## LaSbSiO6 (space group P21/m, monoclinic)
r²SCAN results
unit cell volume (Z = 2): 242.1 Å³

## MnSn2O5 (space group P-1, triclinic)
HSE06 results
cell volume (16 atoms): 196.2 Å³

## ordered CaS0.5Te0.5 (space group R3m, rhombohedral)
r²SCAN results
unit cell volume (hexagonal axes): 446.5 Å³
number of atoms in the cell: 12
volume per atom: 37.21 Å³

## In5N2As2Sb (space group Cm, monoclinic)
PBEsol results
unit cell volume (Z = 2): 462.2 Å³

## Na3YbF6 (space group R-3, rhombohedral)
r²SCAN results
unit cell volume (hexagonal axes, 30 atoms): 442.5 Å³

## Ti2Ta5W (space group C2, monoclinic)
r²SCAN results
unit cell volume (Z = 2): 279.2 Å³

## R8 Ge (space group R-3)
GFN1-xTB (tight binding) results
cell volume V (hexagonal axes, 24 atoms): 538.2 Å³
volume per atom: 22.42 Å³

## In2GaAlN4 (space group Cm, monoclinic)
PET-OMAD-S (machine-learned potential) results
cell volume (16 atoms): 210.8 Å³

## WO2 (space group P-6m2, hexagonal)
r²SCAN+rVV10 results
volume of the unit cell (3 atoms): 36.87 Å³
volume per atom: 12.29 Å³

## KMg2Ga (space group F-43m, cubic)
PBEsol results
remark: doubtful
cell volume V: 405.3 Å³
number of atoms in the cell: 16

## Mg3Al2Si3O12 (space group Ia-3d, cubic)
SCAN results
unit cell volume (160 atoms): 1488 Å³
volume per atom: 9.300 Å³

## CoNiGeSi (space group Pmc21)
PBEsol results
cell volume V: 98.01 Å³
number of formula units Z: 2

## MgCo4Ge3 (space group R3, rhombohedral)
r²SCAN results
cell volume (hexagonal axes, 24 atoms): 297.6 Å³

## cubic RuSe2
PBEsol results
volume of the unit cell (12 atoms): 207.4 Å³

## CsLiHgSe2 (space group I-4m2, tetragonal)
N12 results
unit cell volume (10 atoms): 285.7 Å³
volume per atom: 28.57 Å³

## Sc3AsSe3 (space group I4132, cubic)
r²SCAN results
unit-cell volume (56 atoms): 1301 Å³

## ZrMoO4F2 (space group Pmmm, orthorhombic)
PBE results
unit cell volume (Z = 1): 128.9 Å³
volume per atom: 16.12 Å³

## RbK2F3 (space group Immm, orthorhombic)
PET-MAD-S 1.6 (machine-learned potential) results
volume of the conventional unit cell (Z = 2): 251.5 Å³

## Ru2RhNiAl4 (space group Pmm2, orthorhombic)
vdW-DF2 results
cell volume V (Z = 1): 111.3 Å³
volume per atom: 13.91 Å³

## wurtzite ZnTe
revPBE+D3(BJ) results
unit cell volume: 111.2 Å³
number of formula units Z: 2
volume per atom: 27.79 Å³

## Co3NiB4 (space group Pm)
r²SCAN results
unit-cell volume: 61.20 Å³
number of atoms in the cell: 8
volume per atom: 7.650 Å³

## Sr2TiBiO6 (space group R-3)
PBEsol results
cell volume V (hexagonal axes): 408.7 Å³
number of atoms in the cell: 30

## NbWS4 (space group P2/m, monoclinic)
HSE06+D3(BJ) results
cell volume (Z = 1): 104.3 Å³
volume per atom: 17.38 Å³

## CsK2FeH6 (space group I4/mmm, tetragonal)
r²SCAN results
volume of the unit cell (Z = 2): 304.8 Å³

## PdSi (space group P213, cubic)
PBE results
unit-cell volume (8 atoms): 116.9 Å³

## Li2AgAs (space group Cmcm, orthorhombic)
r²SCAN+rVV10 results
cell volume: 279.4 Å³
number of atoms in the cell: 16

## Ge2Fe2O5 (space group P-3m1, trigonal)
vdW-DF results
conventional cell volume (Z = 1): 113.9 Å³

## TiGe7O16 (space group Cmmm)
HSE06 results
unit cell volume: 451.7 Å³
number of atoms in the cell: 48

## Ba2CuO2Cl2 (space group I4/mmm)
rev-vdW-DF2 results
unit cell volume (Z = 2): 276.0 Å³

## KNa2Cu3Sb2 (space group R-3m, rhombohedral)
r²SCAN+rVV10 results
unit cell volume (hexagonal axes): 559.9 Å³
number of atoms in the cell: 24

## C6H6BrN (space group P21/m, monoclinic)
HSE06+D3(BJ) results
volume of the conventional unit cell (28 atoms): 312.6 Å³

## Ca2ZnO3 (space group Immm, orthorhombic)
r²SCAN results
cell volume (Z = 2): 148.3 Å³